DFT results

Compound	Symmetry	Theory	Result
Ba4SeTe3	Pmmm	vdW-DF3-opt2	unit-cell volume 329.3 Å³; number of formula units Z 1
Ga3FeO6	R3	PET-OMat-S (machine-learned potential)	unit cell volume (hexagonal axes) 306.2 Å³; number of atoms in the cell 30; volume per atom 10.21 Å³
IrMn	P4/mmm	LDA	cell volume V (2 atoms) 24.16 Å³
Li2Na2HfTe4	C222	HISS	volume of the unit cell (18 atoms) 973.8 Å³